Simulation summary

- Rb2MgCl4 in I4/mmm, tetragonal: PET-MAD-S 1.6 (machine-learned potential) unit cell volume 404.7 Å³, number of atoms in the cell 14
- ThAs in Fm-3m: PBEsol unit cell volume (8 atoms) 210.1 Å³
- SrCaMn2P4 in Amm2: r2SCAN unit cell volume (32 atoms) 659.2 Å³
- La2AsSe in P4/mmm: r2SCAN+rVV10 unit cell volume 114.8 Å³, number of formula units Z 1
- BaSrTiO4 in I4mm, tetragonal: LDA+U unit cell volume 195.4 Å³, number of atoms in the cell 14, volume per atom 13.95 Å³
- Cd2SiO4 in Fddd: PBEsol unit cell volume 697.2 Å³, number of atoms in the cell 56
- Ta3TiC2Sn2 in P3m1: PET-OMAD-S (machine-learned potential) unit cell volume 121.1 Å³, number of atoms in the cell 8
- PtCu5Al2 in R-3m, rhombohedral: EAM (force field) unit cell volume (hexagonal axes) 309.5 Å³, number of atoms in the cell 24, volume per atom 12.90 Å³
- Ir4Rh2NiAl7 in C2/m: r2SCAN unit cell volume (Z = 2) 369.2 Å³
- Zr2NbTe6 in C2/m: vdW-DF2 unit cell volume (Z = 2) 621.6 Å³
- Co2CuAl in Fm-3m: HSE06 (remark: doubtful) unit cell volume 207.7 Å³, number of formula units Z 4
- MnCoGa in I4mm, tetragonal: HSE12s (remark: doubtful) unit cell volume (Z = 2) 89.24 Å³
- ordered CdSe0.8S0.2 in I-4, tetragonal: r2SCAN unit cell volume (20 atoms) 561.0 Å³, volume per atom 28.05 Å³
- AlGaSb2 in P-4m2: r2SCAN+D3(BJ) unit cell volume (4 atoms) 114.9 Å³
- Ta3NbW2 in P4/mmm, tetragonal: optB86b-vdW unit cell volume 102.9 Å³, number of formula units Z 1
- Th2CrSnN2As2 in P-4m2, tetragonal: r2SCAN unit cell volume 162.0 Å³, number of atoms in the cell 8
- chalcanthite (CuSO4·5H2O): optB86b-vdW unit cell volume 359.1 Å³, number of formula units Z 2, volume per atom 8.550 Å³
- 3R-tantalum disulfide: LDA unit cell volume (hexagonal axes) 161.8 Å³, number of formula units Z 3, volume per atom 17.98 Å³
- Ca8Co in Fm-3m, cubic: PBEsol unit cell volume (36 atoms) 1307 Å³, volume per atom 36.30 Å³
- cobalt monogermanide (CoGe) in Pnma, orthorhombic: MACE-MPA-0 (machine-learned potential) unit cell volume 105.9 Å³, number of formula units Z 4
- ZnGe2P2 in P1, triclinic: r2SCAN unit cell volume (Z = 2) 205.2 Å³, volume per atom 20.52 Å³
- magnesium germanium nitride (MgGeN2) in P3m1, trigonal: PBE unit cell volume (Z = 1) 49.24 Å³
- Li3O(N3) in R3m, rhombohedral: r2SCANh unit cell volume (hexagonal axes, 21 atoms) 218.8 Å³
- Zr6CBi in R-3, rhombohedral: HISS unit cell volume (hexagonal axes, Z = 3) 509.7 Å³, volume per atom 21.24 Å³
- LaPtZn in P-62m: r2SCAN unit cell volume 195.8 Å³, number of formula units Z 3, volume per atom 21.75 Å³
- Ag23CuS8Br8 in Cm, monoclinic: r2SCANh unit cell volume (80 atoms) 1771 Å³, volume per atom 22.14 Å³
- Ga5PN3As in Cm: PBE unit cell volume (Z = 2) 307.0 Å³
- HfGeSi4N8 in I-4, tetragonal: PET-MAD-S 1.6 (machine-learned potential) unit cell volume 299.3 Å³, number of formula units Z 2
- C6H14Cl2N2O2Zn in P-1, triclinic: r2SCAN+rVV10 unit cell volume (54 atoms) 553.0 Å³
- Li3Nb3Fe2OsSn3 in Imm2, orthorhombic: PBEsol unit cell volume (Z = 2) 350.7 Å³, volume per atom 14.61 Å³
- AcPd2Al3 in P6/mmm, hexagonal: r2SCAN unit cell volume 116.5 Å³, number of formula units Z 1
- FrBaF3 in R3c: B3LYP+SOC unit cell volume (hexagonal axes, 30 atoms) 797.0 Å³